First-principles data

CsK$_2$TlCl$_4$ in P2/m
functional: B3PW91
cell volume (8 atoms): 287.6 Å³

La$_{12}$Fe$_3$In$_2$ in I4/mmm
functional: r²SCAN
cell volume (34 atoms): 1090 Å³

La3IrPt2Zn3 in P-62m
functional: r²SCAN
cell volume (Z = 1): 194.2 Å³

SrEuSi$_2$Ge$_2$ in Imm2
functional: PBEsol
cell volume: 266.5 Å³
number of formula units Z: 2
volume per atom: 22.21 Å³